Gd₃Co₂Ge₃ (Cmcm) by DFT (r2SCAN) -> energy above hull 17 meV/atom, cohesive energy 4.82 eV/atom, states at Fermi level 0.32 per eV per atom, unenhanced Sommerfeld coefficient 6.00 mJ/(mol K²), density 8.53 g/cm³
Fr5PdO2Se (P4/mmm) by r²SCAN+rVV10 -> energy above hull 49 meV/atom, states at Fermi level 0.39 per eV per atom, unenhanced Sommerfeld coefficient 8.37 mJ/(mol K²), density 6.42 g/cm³, formation energy with spin-orbit coupling -1.060 eV/atom
MnAg2Au9 (P4/mmm) by DFT (r2SCAN) -> energy above hull 9 meV/atom, cohesive energy 3.42 eV/atom, states at Fermi level 0.30 per eV per atom, unenhanced Sommerfeld coefficient 8.4 mJ/(mol K²), density 16.35 g/cm³, formation energy with spin-orbit coupling -0.114 eV/atom
YSc₂Rh (Pnma) by DFT (r2SCAN) -> energy above hull 23 meV/atom, cohesive energy 4.93 eV/atom, states at Fermi level 0.93 per eV per atom, unenhanced Sommerfeld coefficient 8.76 mJ/(mol K²), density 5.03 g/cm³
HfPd₅P (P4/mmm) by DFT (r2SCAN) -> energy above hull 0.0 meV/atom, cohesive energy 5.07 eV/atom, states at Fermi level 0.41 per eV per atom, unenhanced Sommerfeld coefficient 6.79 mJ/(mol K²), density 11.32 g/cm³, formation energy with spin-orbit coupling -0.745 eV/atom
CoAsTe (P2₁/c) by DFT (r2SCAN) -> energy above hull 0.0 meV/atom, cohesive energy 3.51 eV/atom, states at Fermi level 0.12 per eV per atom, unenhanced Sommerfeld coefficient 0.87 mJ/(mol K²), density 7.85 g/cm³, formation energy with spin-orbit coupling -0.218 eV/atom
CuAu₄Zn₅ (P4/mmm) by DFT (r2SCAN) -> energy above hull 15 meV/atom, cohesive energy 2.69 eV/atom, states at Fermi level 0.23 per eV per atom, unenhanced Sommerfeld coefficient 5.4 mJ/(mol K²), density 13.05 g/cm³, formation energy with spin-orbit coupling -0.200 eV/atom
CaY2Si6 (P6/mmm) by DFT (r2SCAN) -> energy above hull 93 meV/atom, cohesive energy 4.74 eV/atom, states at Fermi level 0.49 per eV per atom, unenhanced Sommerfeld coefficient 10.53 mJ/(mol K²), density 3.67 g/cm³
SrAgVTe₃ (P2₁/m) by r²SCAN+rVV10 -> energy above hull 82 meV/atom, cohesive energy 3.80 eV/atom, states at Fermi level 0.55 per eV per atom, unenhanced Sommerfeld coefficient 7.80 mJ/(mol K²), density 6.37 g/cm³, formation energy with spin-orbit coupling -0.868 eV/atom
La₂Al₃Si₂ (C2/m) by DFT (r2SCAN) -> energy above hull 143 meV/atom, cohesive energy 4.49 eV/atom, states at Fermi level 0.41 per eV per atom, unenhanced Sommerfeld coefficient 6.72 mJ/(mol K²), density 4.55 g/cm³
CaCuAu₄Zn₂ (R-3m) by DFT (r2SCAN) -> energy above hull 88 meV/atom, cohesive energy 3.17 eV/atom, states at Fermi level 0.31 per eV per atom, unenhanced Sommerfeld coefficient 5.92 mJ/(mol K²), density 11.73 g/cm³, formation energy with spin-orbit coupling -0.354 eV/atom
Sc9ZrAl2 (P4/mmm) by DFT (r2SCAN) -> energy above hull 58 meV/atom, cohesive energy 4.23 eV/atom, states at Fermi level 0.94 per eV per atom, unenhanced Sommerfeld coefficient 26.8 mJ/(mol K²), density 3.35 g/cm³
PdGa₁₂Al₆ (R-3) by DFT (r2SCAN) -> energy above hull 137 meV/atom, cohesive energy 3.12 eV/atom, states at Fermi level 0.33 per eV per atom, unenhanced Sommerfeld coefficient 14.6 mJ/(mol K²), density 5.30 g/cm³
Pd₂SnGe (P2₁/m) by DFT (r2SCAN) -> energy above hull 16 meV/atom, cohesive energy 4.28 eV/atom, states at Fermi level 0.30 per eV per atom, unenhanced Sommerfeld coefficient 2.80 mJ/(mol K²), density 9.37 g/cm³, formation energy with spin-orbit coupling -0.440 eV/atom
Y3Cu4In7 (C2/m) by DFT (r2SCAN) -> energy above hull 68 meV/atom, cohesive energy 3.56 eV/atom, states at Fermi level 0.31 per eV per atom, unenhanced Sommerfeld coefficient 10.1 mJ/(mol K²), density 7.47 g/cm³
Hf3Sn (I4/mmm) by DFT (r2SCAN) -> energy above hull 14 meV/atom, cohesive energy 5.86 eV/atom, states at Fermi level 0.56 per eV per atom, unenhanced Sommerfeld coefficient 5.24 mJ/(mol K²), density 12.48 g/cm³, formation energy with spin-orbit coupling -0.275 eV/atom